| Formula | Space group | Theory | Result |
|---|---|---|---|
| La₂ZrN₃ | P-3m1, no. 164 | DFT-HSE06 | volume of the unit cell (Z = 1) 93.88 Å³ |
| SrMoO4 | I41/amd | DFT-r2SCAN | volume of the unit cell (Z = 4) 402.2 Å³ |
| SrGaGeH | P3m1 | PW91 | volume of the unit cell (Z = 1) 79.08 Å³ |
| CIN | R3m | rVV10 | volume of the unit cell (hexagonal axes) 223.4 Å³; number of atoms in the cell 9 |